Pd3Zn5 (Fmmm) by r²SCAN => mean interband ε2 from 800 to 2500 nm 28